r2SCAN+U predicts that ZnNiPt2O4 (F222) has a unit cell volume of 387.5 Å³ and a number of formula units Z of 4. GGA-PBEsol predicts that NaMgSb (F-43m) has a cell volume of 331.0 Å³ and a number of formula units Z of 4. GGA-PBEsol predicts that FeCoB2 (Pmc21) has a cell volume of 61.46 Å³ and a number of atoms in the cell of 8. r²SCAN predicts that RbFe2O2(PO4) (I-42d) has a unit cell volume (Z = 4) of 726.8 Å³. PET-OMat-S (machine-learned potential) predicts that CaPuO4 (R-3m) has a unit-cell volume (hexagonal axes) of 231.6 Å³ and a number of atoms in the cell of 18. r2SCAN+SOC predicts that ZnHg5Se4Te2 (P3m1) has a cell volume of 361.1 Å³ and a number of atoms in the cell of 12. PET-OMAD-S (machine-learned potential) gives ScAlN2 (R-3m) a unit-cell volume (hexagonal axes) of 233.3 Å³ and a number of formula units Z of 6. revPBE+D3 gives ErBiW2O9 (Pnma) a volume of the unit cell (Z = 4) of 716.0 Å³ and a volume per atom of 13.77 Å³. GGA-PBEsol gives In2Ga2NAs3 (Pm) a cell volume V of 174.4 Å³, a number of formula units Z of 1 and a volume per atom of 21.80 Å³. HISS+SOC predicts that BaTlSe6I (P-6m2) has a unit-cell volume of 324.8 Å³, a number of formula units Z of 1 and a volume per atom of 36.09 Å³. r²SCAN gives Ti4Ta5Nb4 (C2/m) a conventional cell volume (26 atoms) of 462.5 Å³. GGA-PBEsol gives Na2YBiTe3Se (Pm) a unit cell volume (8 atoms) of 240.0 Å³. r2SCAN+rVV10 predicts that MgNb2B6 (P6/mmm) has a volume of the conventional unit cell (Z = 1) of 83.03 Å³. r²SCAN gives TiCoSi (Pnma) a unit cell volume of 154.4 Å³ and a number of atoms in the cell of 12. r2SCAN+rVV10 predicts that VRuSi (F-43m) has a volume of the unit cell of 183.0 Å³ and a number of formula units Z of 4. HSE gives rock-salt SnTe (Fm-3m) a unit cell volume (Z = 4) of 256.6 Å³. r2SCAN+rVV10 gives PbSnW2O8 (P21) a cell volume of 382.6 Å³ and a number of formula units Z of 2. LAK predicts that Zr2NbMo3 (R-3m) has a volume of the unit cell (hexagonal axes) of 352.0 Å³ and a number of formula units Z of 3. GGA-PBEsol gives Zn4SSe2Te (P-4m2) a cell volume V (8 atoms) of 182.6 Å³. r2SCAN+rVV10 predicts that Tl2UOF5 (I4mm) has a cell volume V of 334.1 Å³ and a number of formula units Z of 2. PET-OMAD-S (machine-learned potential) predicts that NbMo (Pm-3m) has a volume of the conventional unit cell (Z = 1) of 32.58 Å³. SevenNet-0 (machine-learned potential) predicts that ScInO3 (R3c) has a cell volume (hexagonal axes, Z = 6) of 379.1 Å³ and a volume per atom of 12.64 Å³. MACE-MPA-0 (machine-learned potential) gives TiNi2Pb (Fm-3m) a unit cell volume of 243.3 Å³, a number of formula units Z of 4 and a volume per atom of 15.21 Å³. r²SCAN gives Ac4(AsO3)3(AsO4) (P1) a volume of the conventional unit cell of 336.6 Å³ and a number of formula units Z of 1.